Calculated properties

| crystal | space group | functional | result |
|---|---|---|---|
| C12H10Co2O11S2 | C2/c | r2SCAN+rVV10 | mean Bader charge on cobalt atoms 1.47 e; mean Bader charge on hydrogen atoms 0.43 e; mean Bader charge on carbon atoms 0.49 e; mean Bader charge on oxygen atoms -1.26 e; mean Bader charge on sulfur atoms 0.36 e |
| Y$_2$NiCu$_3$Ge$_4$ | P$\bar{4}$m2 | r2SCAN meta-GGA | mean Bader charge on yttrium atoms 1.74 e; mean Bader charge on nickel atoms -0.40 e; mean Bader charge on copper atoms -0.37 e; mean Bader charge on germanium atoms -0.49 e |
| BaCuN | C2/c | r2SCAN meta-GGA | mean Bader charge on barium atoms 1.34 e; mean Bader charge on copper atoms 0.20 e; mean Bader charge on nitrogen atoms -1.55 e |
| In2UBr4Cl2 | C2/m | r2SCAN+U | mean Bader charge on indium atoms 0.78 e; mean Bader charge on uranium atoms 2.31 e; mean Bader charge on bromine atoms -0.63 e; mean Bader charge on chlorine atoms -0.67 e |
| Ca$_2$Pt$_2$Ge | Fdd2 | r2SCAN meta-GGA | mean Bader charge on calcium atoms 1.40 e; mean Bader charge on platinum atoms -1.33 e; mean Bader charge on germanium atoms -0.15 e |
| Ba$_3$BiRh$_2$O$_9$ | P$\bar{3}$m1 | r2SCAN meta-GGA | mean Bader charge on barium atoms 1.60 e; mean Bader charge on bismuth atoms 2.08 e; mean Bader charge on rhodium atoms 1.67 e; mean Bader charge on oxygen atoms -1.14 e |
| La$_2$GdMg$_3$Ir$_2$Pd | Amm2 | r2SCAN meta-GGA | mean Bader charge on lanthanum atoms 1.30 e; mean Bader charge on gadolinium atoms 1.43 e; mean Bader charge on magnesium atoms 1.37 e; mean Bader charge on iridium atoms -2.55 e; mean Bader charge on palladium atoms -3.05 e |
| ordered SnTe$_{0.2}$Se$_{0.8}$ | C2/m | r2SCAN+rVV10 | mean Bader charge on tin atoms 0.87 e; mean Bader charge on tellurium atoms -0.70 e; mean Bader charge on selenium atoms -0.91 e |
| TlSrBr$_3$ | P2$_1$/m | r2SCAN+rVV10 | mean Bader charge on thallium atoms 0.70 e; mean Bader charge on strontium atoms 1.58 e; mean Bader charge on bromine atoms -0.76 e |
| MnNbO3F | P21/m | r2SCAN+U | mean Bader charge on manganese atoms 1.62 e; mean Bader charge on niobium atoms 2.84 e; mean Bader charge on oxygen atoms -1.21 e; mean Bader charge on fluorine atoms -0.81 e |
| ScIr$_2$Si$_2$ | P4/nmm | r2SCAN meta-GGA | mean Bader charge on scandium atoms 1.70 e; mean Bader charge on iridium atoms -2.25 e; mean Bader charge on silicon atoms 1.40 e |
| Mg$_2$In$_5$Bi | Pbam | r2SCAN meta-GGA | mean Bader charge on magnesium atoms 1.41 e; mean Bader charge on indium atoms -0.37 e; mean Bader charge on bismuth atoms -0.98 e |
| Au$_4$GaSn | C2/m | r2SCAN meta-GGA | mean Bader charge on gold atoms -0.39 e; mean Bader charge on gallium atoms 0.74 e; mean Bader charge on tin atoms 0.83 e |
| C$_{16}$H$_{10}$N$_2$OS | P$\bar{1}$ | r2SCAN+rVV10 | mean Bader charge on carbon atoms 0.07 e; mean Bader charge on hydrogen atoms 0.12 e; mean Bader charge on oxygen atoms -0.75 e; mean Bader charge on nitrogen atoms -0.95 e; mean Bader charge on sulfur atoms 0.22 e |
| LaNi2GaSi | P4/nmm | r2SCAN meta-GGA | mean Bader charge on lanthanum atoms 1.53 e; mean Bader charge on nickel atoms -0.61 e; mean Bader charge on gallium atoms -0.10 e; mean Bader charge on silicon atoms -0.20 e |
| Rb$_2$ReBr$_5$F | I4mm | r2SCAN+rVV10 | mean Bader charge on rubidium atoms 0.87 e; mean Bader charge on rhenium atoms 1.68 e; mean Bader charge on bromine atoms -0.55 e; mean Bader charge on fluorine atoms -0.69 e |
| Zr4Ru7Ge6 | Im-3m | r2SCAN meta-GGA | mean Bader charge on zirconium atoms 1.74 e; mean Bader charge on ruthenium atoms -0.66 e; mean Bader charge on germanium atoms -0.39 e |
| BiCo4O8 | C2/m | r2SCAN+U | mean Bader charge on bismuth atoms 2.11 e; mean Bader charge on cobalt atoms 1.54 e; mean Bader charge on oxygen atoms -1.03 e |
| Y4B3C4 | P-1 | r2SCAN meta-GGA | mean Bader charge on yttrium atoms 1.86 e; mean Bader charge on boron atoms 0.76 e; mean Bader charge on carbon atoms -2.44 e |
| ZrNi$_4$Si$_2$ | P4$_2$/mnm | r2SCAN meta-GGA | mean Bader charge on zirconium atoms 1.68 e; mean Bader charge on nickel atoms -0.39 e; mean Bader charge on silicon atoms -0.07 e |
| SrMn$_2$AsP | I4mm | r2SCAN meta-GGA | mean Bader charge on strontium atoms 1.49 e; mean Bader charge on manganese atoms 0.77 e; mean Bader charge on arsenic atoms -1.46 e; mean Bader charge on phosphorus atoms -1.56 e |
| Ba$_3$SiF | C2/m | r2SCAN+rVV10 | mean Bader charge on barium atoms 0.86 e; mean Bader charge on silicon atoms -1.69 e; mean Bader charge on fluorine atoms -0.90 e |
| Y$_2$Ir$_4$ZnSi$_3$ | P$\bar{4}$m2 | r2SCAN meta-GGA | mean Bader charge on yttrium atoms 1.84 e; mean Bader charge on iridium atoms -1.81 e; mean Bader charge on zinc atoms 0.35 e; mean Bader charge on silicon atoms 1.06 e |
| CuCrTe4 | C2/m | r2SCAN+rVV10 | mean Bader charge on copper atoms 0.20 e; mean Bader charge on chromium atoms 0.96 e; mean Bader charge on tellurium atoms -0.29 e |
| CuC5O2N2H3Br | Pmc21 | r2SCAN+rVV10 | mean Bader charge on copper atoms 1.09 e; mean Bader charge on carbon atoms 0.84 e; mean Bader charge on oxygen atoms -1.20 e; mean Bader charge on nitrogen atoms -1.31 e; mean Bader charge on hydrogen atoms 0.11 e; mean Bader charge on bromine atoms -0.57 e |
| GeO$_2$ | Fddd | r2SCAN meta-GGA | mean Bader charge on germanium atoms 2.61 e; mean Bader charge on oxygen atoms -1.31 e |
| RhCu$_5$ | Cmmm | r2SCAN meta-GGA | mean Bader charge on rhodium atoms -0.39 e; mean Bader charge on copper atoms 0.08 e |
| Sr$_2$PdZn$_3$ | Fmmm | r2SCAN meta-GGA | mean Bader charge on strontium atoms 1.36 e; mean Bader charge on palladium atoms -1.19 e; mean Bader charge on zinc atoms -0.51 e |
| ordered LaPd$_2$As$_{0.5}$P$_{1.5}$ | P$\bar{4}$m2 | r2SCAN meta-GGA | mean Bader charge on lanthanum atoms 1.65 e; mean Bader charge on palladium atoms -0.35 e; mean Bader charge on arsenic atoms -0.25 e; mean Bader charge on phosphorus atoms -0.55 e |
| BaCu4P10 | R3m | r2SCAN meta-GGA | mean Bader charge on barium atoms 1.38 e; mean Bader charge on copper atoms 0.22 e; mean Bader charge on phosphorus atoms -0.22 e |
| Gd$_5$In$_3$ | I4/mcm | r2SCAN meta-GGA | mean Bader charge on gadolinium atoms 1.11 e; mean Bader charge on indium atoms -1.85 e |
| Bi$_2$NiPdO$_6$ | P2$_1$/c | r2SCAN+U | mean Bader charge on bismuth atoms 1.98 e; mean Bader charge on nickel atoms 1.35 e; mean Bader charge on palladium atoms 1.43 e; mean Bader charge on oxygen atoms -1.12 e |